First-principles data

CoMoTi4 in Cmmm
functional: EAM (force field)
remark: without LO-TO splitting
top zone-centre optical mode: 294 1/cm

Bi2AsS in R-3m
functional: HSE
remark: without LO-TO splitting
top zone-centre optical mode: 168 1/cm

ilmenite-type zinc metasilicate in R-3, -2.25% uniaxial strain along [1-100], other dimensions held
functional: r²SCAN
remark: without LO-TO splitting
top zone-centre optical mode: 820 1/cm

TiTc in Pm-3m
functional: r²SCAN
remark: without LO-TO splitting
top zone-centre optical mode: 269 1/cm

V2ZnCuO7 in C2
functional: r²SCAN
remark: without LO-TO splitting
top zone-centre optical mode: 974 1/cm

ZnPd7 in I4/mmm
functional: GGA-PBEsol
remark: without LO-TO splitting
top zone-centre optical mode: 232 1/cm

Ge2O3 in R-3c
functional: HSE
remark: without LO-TO splitting
top zone-centre optical mode: 964 1/cm

La6LuScO2 in Fm-3m
functional: MACE-MPA-0 (machine-learned potential)
remark: without LO-TO splitting
top zone-centre optical mode: 270 1/cm

VMo in Fd-3m
functional: GGA-PBEsol
remark: without LO-TO splitting
top zone-centre optical mode: 301 1/cm

Al2NP in P3m1, -0.5% biaxial strain in the (0001) plane
functional: r²SCAN
remark: without LO-TO splitting
top zone-centre optical mode: 753 1/cm

Ba2PtInO6 in R-3m
functional: r²SCAN
remark: has imaginary modes; without LO-TO splitting
top zone-centre optical mode: 740 1/cm

Br3F in Cmc2_1, at 4 GPa
functional: rVV10
remark: without LO-TO splitting
top zone-centre optical mode: 316 1/cm

MgGe2S2Se in Immm
functional: GGA-PBEsol
remark: without LO-TO splitting
top zone-centre optical mode: 241 1/cm

Zr2Mg3 in R-3m, +2% biaxial strain in the (0001) plane
functional: r²SCAN
remark: without LO-TO splitting
top zone-centre optical mode: 248 1/cm

Ba3GeO5 in P-43m
functional: r²SCAN
remark: without LO-TO splitting
top zone-centre optical mode: 745 1/cm

NiBa3O4 in I4/mmm, on the lattice of Ba3PtO4
functional: GGA-PBEsol
remark: without LO-TO splitting
top zone-centre optical mode: 522 1/cm